First-principles data

| Formula | Symmetry | Case | Functional | Depth of the S K edge's first peak under the conduction band by the Bethe-Salpeter equation [eV] | Linear dichroism of the S K edge [Mb] |
|---|---|---|---|---|---|
| tetragonal HfBa₂S₄ | I4/mmm, tetragonal | element: S, site: S2 | BSE on r2SCAN | -3.8 | 0.10 |